Simulation summary

r2SCAN gives Mo₄C [P4/mmm] a conventional cell volume of 69.25 Å³ and a number of atoms in the cell of 5.
r2SCAN gives LuMn₄Al₈ [I4/mmm] a unit cell volume of 395.5 Å³ and a number of formula units Z of 2.
r2SCAN gives La₄SbP₂Se [P2/m] a volume of the conventional unit cell of 238.6 Å³, a number of atoms in the cell of 8 and a volume per atom of 29.83 Å³.
r2SCAN+D3(BJ) predicts that V₂Se₃ [C2/m] has a unit cell volume of 387.5 Å³, a number of atoms in the cell of 20 and a volume per atom of 19.37 Å³.
LDA gives RbZnP [P6₃/mmc] a volume of the unit cell of 146.2 Å³ and a number of formula units Z of 2.
r2SCAN+rVV10 predicts that In₂SiTe₅ [C222₁] has a unit cell volume (32 atoms) of 1111 Å³.
r2SCAN+rVV10 gives K₄LiIrSn₉ [I4mm] a unit cell volume of 1044 Å³ and a number of formula units Z of 2.
r2SCAN+rVV10 gives Na₂Mn₂P₃O₉N [P2₁3] a cell volume of 828.9 Å³ and a number of formula units Z of 4.
r2SCAN+rVV10 gives Ag₈Hg₃Ge₄MoTe₈S₈ [P1] a cell volume of 852.2 Å³ and a number of atoms in the cell of 32.
PBE gives BaSrZr₂O₆ [R3m] a cell volume (hexagonal axes) of 450.9 Å³ and a number of formula units Z of 3.
r2SCAN predicts that Ru [Im-3m] has a unit cell volume (2 atoms) of 27.97 Å³.
r2SCAN predicts that BaCaTi₂O₆ [Cm] has a volume of the conventional unit cell of 245.0 Å³, a number of formula units Z of 2 and a volume per atom of 12.25 Å³.
r2SCAN+D3(BJ)-ATM predicts that Na₂ScSbS₄ [P2/m] has a unit cell volume of 168.7 Å³ and a number of formula units Z of 1.
r2SCAN+rVV10 gives CsZr3InSb4 [P6/mmm] a unit cell volume (9 atoms) of 264.3 Å³.
PBEsol predicts that CsCl-type BePd has a volume of the unit cell of 22.05 Å³ and a number of formula units Z of 1.
PBE predicts that In₂PSb [R3m] has a volume of the unit cell (hexagonal axes) of 373.4 Å³, a number of formula units Z of 3 and a volume per atom of 31.12 Å³.
r2SCAN+rVV10 gives LiBaPdSi2 [P4/nmm] a unit cell volume (10 atoms) of 205.4 Å³.
r2SCAN gives PtTcO₄ [I4₁md] a conventional cell volume of 264.0 Å³ and a number of formula units Z of 4.
r2SCAN gives Y₄Co₃Ga₁₆ [P4/mmm] a volume of the conventional unit cell of 393.8 Å³ and a number of formula units Z of 1.
r2SCAN gives Ba₂Be₂HfO₆ [R3̄m] a volume of the unit cell (hexagonal axes) of 440.6 Å³ and a number of atoms in the cell of 33.
PET-OMat-S (machine-learned potential) gives Fe₈Ni₂In₃Ga [Pm] a cell volume (14 atoms) of 190.2 Å³.
PBE predicts that W₃MoS₁₂ [P4/mmm] has a unit-cell volume (16 atoms) of 408.2 Å³.
PBEsol predicts that KNaZr2O6 [Cm] has a cell volume V of 278.5 Å³ and a number of atoms in the cell of 20.
PET-OMat-S (machine-learned potential) predicts that AuIrTe₂ [R3̄m] has a unit cell volume (hexagonal axes, 12 atoms) of 334.3 Å³ and a volume per atom of 27.86 Å³.
AM05 gives Pd₇CuAu [Cm] a unit-cell volume (Z = 2) of 259.5 Å³ and a volume per atom of 14.42 Å³.
EAM (force field) gives Co₄Cu₅Ni [P2/m] a volume of the conventional unit cell of 114.1 Å³ and a number of atoms in the cell of 10.
r2SCAN gives alpha-PdSn₂ a unit cell volume (48 atoms) of 1052 Å³.
LDA predicts that rock salt scandium nitride [Fm3̄m] has a cell volume V (Z = 4) of 86.46 Å³.
HSE06 gives LuNb₂Al₄ [I4/mmm] a conventional cell volume of 254.2 Å³ and a number of formula units Z of 2.
MACE-MPA-0 (machine-learned potential) predicts that Sr₂WO₅ [Pnma] has a cell volume of 461.0 Å³ and a number of atoms in the cell of 32.
r2SCANh gives MgAl₂S₄ (magnesium thioaluminate) [Pc] a volume of the unit cell of 311.4 Å³ and a number of atoms in the cell of 14.
PBEsol predicts that Sc₆PtSe₂ [P6̄2m] has a unit cell volume (Z = 1) of 175.6 Å³.